First-principles data

Crystal; Symmetry; Case; Theory; Remark; Result
monoclinic Nb5Se8Sn; C2/m, No. 12; -; DFT-r2SCAN; -; "mean Bader charge (Sn) 0.73 e; mean Bader charge (Nb) 1.32 e; mean Bader charge (Se) -0.92 e"
monoclinic calcium metavanadate (CaV2O6); C2/m, No. 12; Ca(i), in the growth that favours it most; r2SCAN with HSE06 band edges; further charges may be stable; formation energy with Fermi level in mid gap -0.26 eV
monoclinic IrNiRh2; C2/m, No. 12; -; DFT-r2SCAN; -; volume 13.2 Å³/atom
monolayer calcium iodide stacked on monolayer Bi2Te2Se; -; -; r2SCAN+rVV10 with HSE06 band edges; this method failed a lab check: barrier for holes; hole barrier from the lower sheet into the upper 1.46 eV
orthorhombic NaO8Ta3; Ibam, No. 72; at 300 K; DFT-r2SCAN; -; "frequency below which heat is carried in 100 nm grains (50%) 96 cm-1; frequency below which heat is carried in 100 nm grains (90%) 578 cm-1"
Fe0.75Cr0.25; Im-3m, No. 229; chemically disordered alloy; DFT-r2SCAN; One of its two starts of the spins gave no result, and may have been far lower, so its energies are only upper limits; "mean nearest neighbour distances (Fe–Fe) 2.48 Å; mean nearest neighbour distances (Fe–Cr) 2.51 Å; mean nearest neighbour distances (Cr–Cr) 2.47 Å"
AlB2-type chromium diboride; -; at 300 K; DFT-r2SCAN; -; "cubic forces at classical thermal displacements percent of harmonic 14; four phonon percent of heat carrying phonons scattering 5; tunnelling percent of conductivity 0.00"
K2MnNp2Se6; C2/m; -; r2SCAN+rVV10; -; "energy above hull 40 meV/atom; cohesive energy 4.32 eV/atom; density 5.42 g/cm³; formation energy with spin-orbit coupling -1.468 eV/atom"
trigonal Co3Fe2Si; P-3m1, No. 164; (10-13) slab; DFT-r2SCAN; -; surface energy 2.59 J/m2
monoclinic HgKSe; C2/m, No. 12; (001) slab, 7.2 Å film; PET-MAD-S 1.6+D3(BJ) (machine-learned potential); -; surface energy 0.25 J/m2
monoclinic ClFeO2Sr; C2/m, No. 12; -; r2SCAN+U; -; "electron mass (along a) 20 m_e; electron mass (along b) 26 m_e"
hexagonal Ca6PdSb2; P-62m, No. 189; -; DFT (LDA); -; density of states within about 0.4 eV of the Fermi level 0.611 states/eV per atom
monoclinic CdO8PuTe2; C2/m, No. 12; -; r2SCAN+rVV10; -; "layer electron affinity 4.09 eV; layer net moment 2 μB per formula unit; layer thickness between outermost nuclei 4.70 Å; layer spacing in the crystal 6.10 Å; shortest contact between layers 2.85 Å"
orthorhombic BaLaNi2; Amm2, No. 38; -; DFT-r2SCAN; -; "electrons per atom (filled shells, Ba 5p) 5.9; band centre from the Fermi level (filled shells, Ba 5p) -13.86 eV; electrons per atom (filled shells, La 5d) 2.4; band centre from the Fermi level (filled shells, La 5d) -1.94 eV; electrons per atom (filled shells, La 4f) 0.2; band centre from the Fermi level (filled shells, La 4f) -1.63 eV"
monoclinic Al5Co2Cu2Ir; C2/m, No. 12; (010) slab, 6.0 Å film; DFT-HSE06; -; work function 4.64 eV
LuPd(110) on yttrium phosphate (110); -; -; r2SCAN+rVV10; -; "shortest distance across 2.16 Å; interface dipole 0.01 eV"
rhombohedral Ba3CoO6Sc; R-3c, No. 167; at 600 K; r2SCAN+U; -; "median speed (heat carriers along the best direction) 2.8 km/s; median lifetime (heat carriers along the best direction) 1.1 ps"
hexagonal N7ScSi4Sr; P63mc, No. 186; -; DFT-r2SCAN; signs depend on the cell's orientation; "Pockels coefficient (r33) 1.19 pm/V; Pockels coefficient (r13) -0.51 pm/V; Pockels coefficient (r51) -0.37 pm/V"
HfIr2; I41/amd; -; DFT-r2SCAN; -; "plasma frequency 4.77 eV; rms Fermi velocity 5.17 ×10⁵ m/s; resistivity times mean free path 11.5 ×10⁻¹⁶ Ω m²; lowest plasma frequency 2.84 eV; highest plasma frequency 5.48 eV; resistivity times mean free path along best axis 8.72 ×10⁻¹⁶ Ω m²"
tetragonal As3NiRh4Y2; P-4m2, No. 115; -; DFT-r2SCAN; -; "electrons per atom (filled shells, As 4s) 1.5; band centre from the Fermi level (filled shells, As 4s) -12.42 eV; electrons per atom (filled shells, As 4p) 3.6; band centre from the Fermi level (filled shells, As 4p) -4.75 eV"
rhombohedral Ca2GaIO6; R3, No. 146; -; DFT-r2SCAN; -; volume 14.8 Å³/atom
Ti5Si4(001) on zinc silicon arsenide (110); -; -; r2SCAN+rVV10; -; "shortest distance across 2.28 Å; interface dipole -1.13 eV"
tetragonal CoNi9Zn2; P4/mmm, No. 123; -; DFT-r2SCAN; -; "mean Bader basin volume (Co) 10.3 Å³; mean Bader basin volume (Ni) 11.0 Å³; mean Bader basin volume (Zn) 10.5 Å³"
karrooite (magnesium dititanate); -; Vac(O), site 8f at 0 0.05 0.11; DFT-HSE06; further charges may be stable; "transition level above valence band (+2/+1) 3.76 eV; transition level below conduction band (+2/+1) 0.73 eV; transition level above valence band (+1/0) 4.29 eV; transition level below conduction band (+1/0) 0.20 eV"
monolayer bismuth oxyiodide in contact with copper(110); -; -; r2SCAN+rVV10 with HSE06 band edges; this method failed a lab check: a barrier's change between two contacts, against spectra; hole barrier 2.68 eV
HfTi3Mn4; P4/mmm; -; DFT-r2SCAN; -; "plasma frequency 5.43 eV; rms Fermi velocity 3.74 ×10⁵ m/s; resistivity times mean free path 7.23 ×10⁻¹⁶ Ω m²; lowest plasma frequency 5.37 eV; highest plasma frequency 5.47 eV; resistivity times mean free path along best axis 6.98 ×10⁻¹⁶ Ω m²"
hexagonal FeMn2N3; P63/mmc, No. 194; (0001) slab; RPBE; -; adsorption energy of O by RPBE 1.31 eV
monoclinic B2CoO6Sr2; C2/m, No. 12; at 600 K; r2SCAN+U; -; "lattice thermal conductivity within one 100 nm grain (a) 1.9 W/(m K); lattice thermal conductivity within one 100 nm grain (b) 2.0 W/(m K); lattice thermal conductivity within one 100 nm grain (c) 1.7 W/(m K)"
rhombohedral AlIrPtTa; R3m, No. 160; -; MACE-MPA-0 (machine-learned potential); doubtful: it relaxed to a cell whose proportions differ from the given one's by over 8%; formation energy -0.60 eV/atom
InSn2Se3; Immm; -; r2SCAN+rVV10; -; "interband ε2 (0.5 eV) 3.7; interband ε2 (0.75 eV) 39; interband ε2 (1 eV) 26; interband ε2 (1.25 eV) 12; interband ε2 (1.5 eV) 16; interband ε2 (2 eV) 28"
monoclinic C5H3ClCuN2O2; Pc, No. 7; -; r2SCAN+rVV10 shifted to the HSE06 gap; -; "refractive index at long wavelengths 1.80; electronic permittivity 3.25; refractive index at 589 nm 1.85; birefringence at long wavelengths 0.150; birefringence at 589 nm 0.160; Abbe number 22"
SmHf2N3; P-3m1; -; DFT-r2SCAN; -; formation energy -1.89 eV/atom